Crystal; Symmetry; Method; Remark; Result
orthorhombic Hf3Ge2As4(101); Pnma; RPBE; -; DFT (RPBE) adsorption energy for H* -0.58 eV
monoclinic In31Bi29O(001); Cm; RPBE; -; DFT (RPBE) adsorption energy for H* 0.03 eV
tetragonal CaPd4Sn2(100); P42/mnm; RPBE; -; "DFT (RPBE) adsorption energy for H* -0.24 eV; DFT (RPBE) adsorption energy for O* -0.17 eV; RPBE adsorption energy difference E_ads(H) − E_ads(O) -0.07 eV"
monoclinic KLaSiS4(001); P21; RPBE; relaxed again to a volume 11% larger than its try's; DFT (RPBE) adsorption energy for H* 2.03 eV